First-principles data

Compound  Space group  Case  Method  Remark  Result
P2/c ZnWO4(010) grown on I-42d SiO2(001)  -  -  r2SCAN+rVV10  -  minimum interfacial distance 1.72 angstrom; interface dipole barrier -3.08 eV
Ca2(Se2O5)(SeO3)  P-1, #2  free holes  HSE06+SOC  The holes are so heavy that they may hop rather than move in bands, which the calculation assumes  S (900 K, doping 1e+18 cm⁻³) 809 μV K⁻¹; S (900 K, doping 1e+19 cm⁻³) 610 μV K⁻¹; S (900 K, doping 1e+20 cm⁻³) 412 μV K⁻¹; S (900 K, doping 1e+21 cm⁻³) 214 μV K⁻¹
Tl4I3Br  P2/c, #13  -  r2SCAN+rVV10  -  formation energy relative to the convex hull 28 meV/atom; atomisation energy per atom 2.66 eV per atom; density 6.55 g cm⁻³; formation energy E_f calculated with spin–orbit coupling (SOC) -0.669 eV per atom
spinel ZnSc2Se4  -  -  r²SCAN  -  static dielectric constant 16
BaVF7  P2_1/m, #11  -  HSE06  -  calculated energy band gap 4.3 eV
Cr2O2ClF  Pmm2, #25  -  r2SCAN+U+rVV10  -  net spin moment 1.0 μ_B/atom
C13H10CdCl2N6  P-1, #2  -  r2SCAN+rVV10  -  H 1s electron count per atom (filled states) 0.7; DOS-weighted average of E − E_VBM over occupied H 1s states -5.68 eV; Cl 3p electron count per atom (filled states) 5.7; DOS-weighted average of E − E_VBM over occupied Cl 3p states -0.56 eV
Mg2Ag  P-62m, #189  -  r²SCAN  -  nearest-neighbour Mg–Ag distance 2.79 angstrom
Pa-3 PtP2(100) grown on Pnma LaYO3(100)  -  -  r2SCAN+rVV10  -  work of separation W_sep 1.50 J/m2; minimum interfacial distance 1.63 angstrom; interface dipole barrier 2.10 eV
Pd5Pt5Cu2  C2/m, #12  -  r²SCAN  -  DOS at the Fermi level 1.27 per eV per atom
MgGaVO4  P4_122, #91  -  r²SCAN  -  mean V spin magnetic moment including the spin polarization it induces 1.91 μB
YRuGa  P-62m, #189  -  PET-OMat-S (machine-learned potential)  -  volume per atom 19 A^3/atom
LaMnPdSi2  I-4m2, #119  -  r²SCAN  -  resistivity–mean free path product along the worst axis 24.7 ×10⁻¹⁶ Ω m²; spin polarization of the current 76 %
Na3SmBr6  R-3  holes  r2SCAN+SOC  -  (S²σ/τ)_max at T = 300 K 8.6 ×10¹⁰ W/(m K² s); (S²σ/τ)_max at T = 600 K 11 ×10¹⁰ W/(m K² s); (S²σ/τ)_max at T = 900 K 12 ×10¹⁰ W/(m K² s)
Ca3CoRhO6  C2/c, #15  -  r2SCAN+U  -  electric field gradient V_zz at Co 3.10 ×10²¹ V/m²; electric field gradient asymmetry η at the cobalt nucleus 0.80; abs(C_Q) for Co 31.5 MHz; position of the highest-frequency peak in the cobalt NQR spectrum 6.29 MHz; electric field gradient V_zz at Rh 16.8 ×10²¹ V/m²; electric field gradient asymmetry η at the rhodium nucleus 0.89
Ca2HfZrO6  P21/c  at 300 K  r²SCAN  -  wavenumber below which modes carry 50% of the heat in a polycrystal with 100 nm grains 82 cm⁻¹; wavenumber below which modes carry 90% of the heat in a polycrystal with 100 nm grains 308 cm⁻¹
BaAu2P4  Fddd, #70  -  r2SCAN+SOC  The undoped crystal's own electrons and holes change the coefficient by 10 μV/K or more up to 10¹⁸ per cm³ at 600 K and up to 10¹⁹ at 900 K, and the second set's often at heavier doping and lower temperature too. Those values hang on the gap, and on giving electrons and holes the same relaxation time. r2SCAN usually makes a gap too narrow. HSE06 gives these bands a gap of 0.74 eV  S_undoped(300 K) with DOS scattering 400 μV K⁻¹; S_undoped(600 K) with DOS scattering 332 μV K⁻¹; S_undoped(900 K) with DOS scattering 275 μV K⁻¹
ScAgOSe  P4/nmm  -  r²SCAN  -  volume per atom 17 A^3/atom
Cu3Ni3S8  R-3m  -  r2SCAN+SOC  -  m_L(Ni) with spins along the a direction 0.022 μB
C11H8ClN3O  P-1  -  r2SCAN+rVV10 shifted to the HSE06 gap  -  direct absorption onset at α = 1 μm⁻¹ 3.24 eV; calculated excess of the optical onset over the energy gap 0.07 eV; direct absorption onset at α = 10 μm⁻¹ 3.47 eV; absorption coefficient at 589 nm from direct transitions 0.00 per μm; maximum theoretical PV efficiency for a 0.5-micrometer-thick absorber (direct absorption only) 2.5 %
Rb4TlCl5  I4/m  -  r2SCAN+rVV10  -  ΔE_f -2.1 eV per atom
M'-yttrium tantalate  -  missing Y atom  r2SCAN with HSE06 band edges  -  trap level E_t − E_v (2-/3-) 1.65 eV; trap depth E_c − E_t (2-/3-) 4.03 eV
TaRu3  I4/mmm, #139  -  r²SCAN  -  energy below which phonons contribute half of the electrical resistivity at 77 K 15 meV
HgCdAsBr  Pmma, #51  -  r2SCAN+rVV10  -  Hg 5d electron count per atom (filled states) 9.9; DOS-weighted average of E − E_VBM over occupied Hg 5d states -6.13 eV; Cd 4d electron count per atom (filled states) 10; DOS-weighted average of E − E_VBM over occupied Cd 4d states -8.00 eV; As 4s electron count per atom (filled states) 1.8; DOS-weighted average of E − E_VBM over occupied As 4s states -10.10 eV
Ga2Al3  R-3m, #166  -  r²SCAN  -  minimum Al–Al interatomic distance 2.82 angstrom; nearest-neighbour Ga–Al distance 2.84 angstrom
stannite copper manganese tin sulfide  -  Sn 3d XPS peak, reference: white tin, in space group 141  r²SCAN  -  E_B referred to the valence-band maximum (VBM) 486.28 eV; core-level shift 1.38 eV; initial-state term of the binding energy shift ΔE_B 0.75 eV; relaxation contribution to the binding energy shift 0.63 eV
Ba5In4Sb6  Pmmn, #59  -  HSE06  -  calculated energy band gap 0.7 eV
Sr2Ca2Bi2S  I4/mmm, #139  -4.5% [001] uniaxial strain, lateral dimensions fixed  MN12-SX  -  calculated lowest direct band-gap energy E_dir 1.611 eV
Li2CrVO4  C2/m, #12  temperature: 600 K  r2SCAN+U  -  median group velocity of heat-carrying phonons along the direction of lowest thermal conductivity 3.2 km/s; τ_median of heat carriers along the axis of smallest κ 2.6 ps
KNi(SO4)2  P-3  -  r2SCAN+U  -  mean Ni spin magnetic moment including the spin polarization it induces 1 μB
AgCuMgSiTe4  I-4, #82  -  r2SCAN+rVV10  -  ΔE_f -0.3 eV per atom
GaAl3SbAs3  P3m1  -  PET-OMat-S (machine-learned potential)  -  B_0 58 GPa